DFT-r2SCAN predicts that hexagonal Nb2MoB6 [P6/mmm] (remark: the magnetic order is undecided) has a total spin moment of 0.48 μB/formula unit. DFT-PBEsol gives triclinic UNi2P2O10 [P-1] a total spin moment of 0.00 μB/formula unit. DFT-r2SCAN gives triclinic EuYBiAuO6 [P1] (remark: the magnetic order is undecided) a total spin moment of 0.00 μB/formula unit. DFT-r2SCAN gives trigonal Cu5Te4 [P3m1] a total spin moment of 0.00 μB/formula unit. DFT-r2SCAN predicts that orthorhombic Mg32WPt16Sn15 [Fmm2] has a total spin moment of 4.00 μB/formula unit. DFT-r2SCAN predicts that MnRuSi2 [P21] (remark: other calculations of this phase find no net moment) has a total spin moment of 3.00 μB/formula unit. r2SCAN+U gives monoclinic GaVO4 [C2/m] a total spin moment of 0.00 μB/formula unit. DFT-PBE predicts that CrNiPt2Cd2 [R3m] (remark: not the ground state) has a total spin moment of 4.27 μB/formula unit. r2SCAN+U predicts that tetragonal NaYCo6F16 [I422] has a total spin moment of 6.0 μB/formula unit. DFT-r2SCAN gives monoclinic Sc3Ti2N4 [C2/m] a total spin moment of 0.00 μB/formula unit. r2SCAN+rVV10 predicts that rhombohedral RhVS3 [R3m] has a total spin moment of 1.0 μB/formula unit. DFT-HSE06 gives monoclinic CuGaW2O8 [C2/c] a total spin moment of 0.00 μB/formula unit.